Computed values

When a substitutional Te impurity at the Sb site in half-Heusler yttrium platinum antimonide (in the growth that favours it most) is calculated with r2SCAN with HSE06 band edges (remark: further charges may be stable), the formation energy E_f of the defect with charge +1 for a Fermi level at the top of the valence band is 0.31 eV and the formation energy E_f of the defect with charge 0 for a Fermi level at the top of the valence band is 1.10 eV.
We ran r2SCAN+rVV10 with HSE06 band edges on a Sn-on-Be antisite defect in Ag2BeSnSe4 [I-42m] (in the growth that favours it most) (remark: further charges may be stable) and found that its formation energy E_f of the defect with charge +2 for a Fermi level at the top of the valence band is 0.23 eV and its formation energy E_f of the defect with charge 0 for a Fermi level at the top of the valence band is 1.36 eV.
When a substitutional Cr impurity at the Ga site in BaGa2Si2O8 [C2/c] (site 8f at 0.13 0.43 0.89, in the growth that favours it most) is calculated with r2SCAN with HSE06 band edges, the formation energy E_f of the defect with charge +2 for a Fermi level at the top of the valence band is -2.93 eV, the formation energy E_f of the defect with charge +1 for a Fermi level at the top of the valence band is -1.85 eV, the formation energy E_f of the defect with charge 0 for a Fermi level at the top of the valence band is 1.47 eV, the formation energy E_f of the defect with charge -1 for a Fermi level at the top of the valence band is 6.36 eV and the formation energy E_f of the defect with charge -2 for a Fermi level at the top of the valence band is 12.08 eV.
We ran r2SCAN with HSE06 band edges on interstitial H in SrLuCuS3 [Cmcm] (in the growth that favours it most) and found that its formation energy E_f of the defect with charge +1 for a Fermi level at the top of the valence band is 0.64 eV, its formation energy E_f of the defect with charge 0 for a Fermi level at the top of the valence band is 2.65 eV and its formation energy E_f of the defect with charge -1 for a Fermi level at the top of the valence band is 4.06 eV.